First-principles data

With r2SCAN meta-GGA, we obtain for SrNb2As2 (I4/mmm) a partial DOS of Sr 4d states at EF per eV and Sr atom of 0.093, a partial DOS of Nb 4d states at EF per eV and Nb atom of 0.71, a partial DOS of As 4s states at EF per eV and As atom of 0.026 and a partial DOS of As 4p states at EF per eV and As atom of 0.16.
Calculations on Ti4CO5 (C2/m, #12) with r2SCAN+U yield a partial DOS of Ti 3d states at EF per eV and Ti atom of 0.68, a partial DOS of C 2p states at EF per eV and C atom of 0.040 and a partial DOS of O 2p states at EF per eV and O atom of 0.064.
Calculations on Cu8Ag (Immm, #71) with r2SCAN meta-GGA yield a partial DOS of Cu 3d states at EF per eV and Cu atom of 0.097 and a partial DOS of Ag 4d states at EF per eV and Ag atom of 0.046.
With r2SCAN meta-GGA, we obtain for YNi2Zn5 (Immm, #71) a partial DOS of Y 4d states at EF per eV and Y atom of 0.77, a partial DOS of Ni 3d states at EF per eV and Ni atom of 0.49 and a partial DOS of Zn 3d states at EF per eV and Zn atom of 0.009.
With r2SCAN meta-GGA, we obtain for Ho2Co3Si5 (C2/c, #15) a partial DOS of Ho 5d states at EF per eV and Ho atom of 0.36, a partial DOS of Co 3d states at EF per eV and Co atom of 0.63 and a partial DOS of Si 3p states at EF per eV and Si atom of 0.17.
With r2SCAN+rVV10, we obtain for SbAs2Se6 (C2/c, #15) a partial DOS of Sb 5s states at EF per eV and Sb atom of 0.27, a partial DOS of Sb 5p states at EF per eV and Sb atom of 0.073, a partial DOS of As 4s states at EF per eV and As atom of 0.056, a partial DOS of As 4p states at EF per eV and As atom of 0.061 and a partial DOS of Se 4p states at EF per eV and Se atom of 0.31.
With r2SCAN meta-GGA, we obtain for Ba2PdCu3Ge4 (P-4m2, #115) a partial DOS of Ba 5d states at EF per eV and Ba atom of 0.53, a partial DOS of Pd 4d states at EF per eV and Pd atom of 0.35, a partial DOS of Cu 3d states at EF per eV and Cu atom of 0.15, a partial DOS of Ge 4s states at EF per eV and Ge atom of 0.055 and a partial DOS of Ge 4p states at EF per eV and Ge atom of 0.59.
Calculations on CaMgAg2Al2 (P-3m1, #164) with r2SCAN meta-GGA yield a partial DOS of Ca 3d states at EF per eV and Ca atom of 0.49, a partial DOS of Ag 4d states at EF per eV and Ag atom of 0.053 and a partial DOS of Al 3p states at EF per eV and Al atom of 0.61.